Calculated properties

IrSn₂ [Fm-3m, #225] was studied in DFT-r2SCAN, where its strongest Raman line equals 148 cm-1.
Within DFT-r2SCAN, a carbon-for-silicon substitution paired with an oxygen-for-nitrogen substitution in beta-N₄Si₃ (remark: some electrons of C_Si–O_N(-3) may be the host's own; the host may rearrange around O_N(-1)) is found to have a binding energy (positive if they attract) (C_Si(-2) + O_N(-1) → C_Si–O_N(-3)) of 1.49 eV.
Cu2MnAlTe4 [I-42m] was studied in r2SCAN+rVV10, where its states at Fermi level with spin-orbit coupling equals 0.37 per eV per atom.
Within r2SCAN with HSE06 band edges, largely disordered CaIr on amorphous HfSiO4 (remark: a learned potential made the glass; doubtful) is found to have a hole barrier of 5.021 eV.
BaCl₅ILiSb [P1, #1] was studied in DFT-HSE06, where its calculated band gap equals 3.73 eV.
Within DFT-r2SCAN, Ru₆Ta₅Ti [Immm, #71] is found to have a mean interband ε2 from 800 to 2500 nm of 37.
CdClO₁₅Rb₄V₅ [P4, #75] was studied in DFT-r2SCAN, where its elastic constant (C11) equals 106 GPa, its elastic constant (C12) equals 49.8 GPa, its elastic constant (C13) equals 25.0 GPa, its elastic constant (C33) equals 29.5 GPa, its elastic constant (C44) equals 16.0 GPa and its elastic constant (C66) equals 29.5 GPa.
Within DFT-r2SCAN, ordered Sr₀.₂Ca₀.₈Zn [P4/mmm, #123] is found to have an elastic constant (C11) of 56.6 GPa, an elastic constant (C12) of 23.6 GPa, an elastic constant (C13) of 23.5 GPa, an elastic constant (C33) of 57.2 GPa, an elastic constant (C44) of 29.8 GPa and an elastic constant (C66) of 31.9 GPa.
Within DFT-r2SCAN, Ag₂Se [Fm-3m, #225] is found to have an interband ε2 (3 eV) of 4.2 and an interband ε2 (5 eV) of 7.3.
Within DFT-r2SCAN, AuPt₅Zn₄ [P4/mmm, #123] is found to have a states at Fermi level with spin-orbit coupling of 0.27 per eV per atom.
Within DFT-r2SCAN, AgAlBa₂ [P2₁/m, #11] is found to have a states at the Fermi level of 0.48 per eV per atom.
Within r2SCAN and r2SCAN+rVV10, BiSiTe₃ [P-31m, #162] is found to have a static dielectric constant of 25.9.